Q: What does r2SCAN with spin–orbit coupling give for holes in Au3NbTe2Se2 (space group Cmm2) (remark: The undoped crystal's own electrons and holes change the coefficient by 10 μV/K or more up to 10¹⁸ per cm³ at 900 K, and the second set's often at heavier doping and lower temperature too. Those values hang on the gap, and on giving electrons and holes the same relaxation time. r2SCAN usually makes a gap too narrow. HSE06 gives these bands a gap of 1.46 eV)?
A: The thermoelectric power at 300 K and a carrier density of 1e+18 cm⁻³ is 359 μV/K, the thermoelectric power at 300 K and a carrier density of 1e+19 cm⁻³ is 177 μV/K, the thermoelectric power at 300 K and a carrier density of 1e+20 cm⁻³ is 81 μV/K and the thermoelectric power at 300 K and a carrier density of 1e+21 cm⁻³ is 47 μV/K.

Task: estimate the r2SCAN with spin–orbit coupling result for free holes in cesium magnesium hexacyanoferrate(II) (space group Fm-3m, cubic).
Answer: thermoelectric power at 300 K and a carrier density of 1e+18 cm⁻³ 756 μV/K, thermoelectric power at 300 K and a carrier density of 1e+19 cm⁻³ 558 μV/K, thermoelectric power at 300 K and a carrier density of 1e+20 cm⁻³ 360 μV/K and thermoelectric power at 300 K and a carrier density of 1e+21 cm⁻³ 167 μV/K

Q: What does HSE06 with spin–orbit coupling give for n-type carriers in Ag2HgSnTe3S (space group Cm)?
A: The thermoelectric power at 300 K and a carrier density of 1e+18 cm⁻³ is -212 μV/K, the thermoelectric power at 300 K and a carrier density of 1e+19 cm⁻³ is -78 μV/K and the thermoelectric power at 300 K and a carrier density of 1e+20 cm⁻³ is -46 μV/K.

Q: What does HSE06 with spin–orbit coupling give for holes in Bi2O3 (space group P-421c)?
A: The thermoelectric power at 300 K and a carrier density of 1e+18 cm⁻³ is 702 μV/K, the thermoelectric power at 300 K and a carrier density of 1e+19 cm⁻³ is 504 μV/K, the thermoelectric power at 300 K and a carrier density of 1e+20 cm⁻³ is 311 μV/K and the thermoelectric power at 300 K and a carrier density of 1e+21 cm⁻³ is 154 μV/K.

Task: estimate the r2SCAN with spin–orbit coupling result for free carriers (electrons) in kappa-aluminium fluoride.
Answer: thermoelectric power at 300 K and a carrier density of 1e+18 cm⁻³ -423 μV/K, thermoelectric power at 300 K and a carrier density of 1e+19 cm⁻³ -229 μV/K and thermoelectric power at 300 K and a carrier density of 1e+20 cm⁻³ -73 μV/K

Task: estimate the r2SCAN with spin–orbit coupling result for holes in GeSbS (space group Pnna).
Answer: thermoelectric power at 300 K and a carrier density of 1e+18 cm⁻³ 630 μV/K, thermoelectric power at 300 K and a carrier density of 1e+19 cm⁻³ 434 μV/K, thermoelectric power at 300 K and a carrier density of 1e+20 cm⁻³ 252 μV/K and thermoelectric power at 300 K and a carrier density of 1e+21 cm⁻³ 109 μV/K

Q: What does r2SCAN with spin–orbit coupling give for electrons in Hf2Pd2InBi (space group I-42d) (remark: The undoped crystal's own electrons and holes change the coefficient by 10 μV/K or more up to 10¹⁹ per cm³ at 600 K and up to 10²⁰ at 900 K, and the second set's often at heavier doping and lower temperature too. Those values hang on the gap, and on giving electrons and holes the same relaxation time. HSE06 gives these bands a gap of 0.46 eV)?
A: The thermoelectric power at 300 K and a carrier density of 1e+18 cm⁻³ is -528 μV/K, the thermoelectric power at 300 K and a carrier density of 1e+19 cm⁻³ is -335 μV/K, the thermoelectric power at 300 K and a carrier density of 1e+20 cm⁻³ is -162 μV/K and the thermoelectric power at 300 K and a carrier density of 1e+21 cm⁻³ is -41 μV/K.

Q: What does HSE06 with spin–orbit coupling give for holes in CaIn2O4 (space group Fd-3m)?
A: The thermoelectric power at 300 K and a carrier density of 1e+18 cm⁻³ is 802 μV/K, the thermoelectric power at 300 K and a carrier density of 1e+19 cm⁻³ is 604 μV/K, the thermoelectric power at 300 K and a carrier density of 1e+20 cm⁻³ is 408 μV/K and the thermoelectric power at 300 K and a carrier density of 1e+21 cm⁻³ is 221 μV/K.

Q: What does r2SCAN with spin–orbit coupling give for free carriers (electrons) in Cs$_2$SiS$_3$ (space group C2/m, monoclinic)?
A: The thermoelectric power at 300 K and a carrier density of 1e+18 cm⁻³ is -571 μV/K, the thermoelectric power at 300 K and a carrier density of 1e+19 cm⁻³ is -373 μV/K, the thermoelectric power at 300 K and a carrier density of 1e+20 cm⁻³ is -182 μV/K and the thermoelectric power at 300 K and a carrier density of 1e+21 cm⁻³ is -39 μV/K.

Q: What does HSE06 with spin–orbit coupling give for electrons in Ba2CaSi4B2O14 (space group I-42m)?
A: The thermoelectric power at 300 K and a carrier density of 1e+18 cm⁻³ is -413 μV/K, the thermoelectric power at 300 K and a carrier density of 1e+19 cm⁻³ is -222 μV/K and the thermoelectric power at 300 K and a carrier density of 1e+20 cm⁻³ is -73 μV/K.

Q: What does HSE06 with spin–orbit coupling give for holes in CaPtTeO6 (space group P312) (remark: The holes are so heavy that they may hop rather than move in bands, which the calculation assumes)?
A: The thermoelectric power at 300 K and a carrier density of 1e+18 cm⁻³ is 780 μV/K, the thermoelectric power at 300 K and a carrier density of 1e+19 cm⁻³ is 581 μV/K, the thermoelectric power at 300 K and a carrier density of 1e+20 cm⁻³ is 384 μV/K and the thermoelectric power at 300 K and a carrier density of 1e+21 cm⁻³ is 192 μV/K.

Q: What does HSE06 with spin–orbit coupling give for free carriers (electrons) in SnGe$_4$O$_9$ (space group C2, monoclinic)?
A: The thermoelectric power at 300 K and a carrier density of 1e+18 cm⁻³ is -608 μV/K, the thermoelectric power at 300 K and a carrier density of 1e+19 cm⁻³ is -413 μV/K, the thermoelectric power at 300 K and a carrier density of 1e+20 cm⁻³ is -240 μV/K and the thermoelectric power at 300 K and a carrier density of 1e+21 cm⁻³ is -108 μV/K.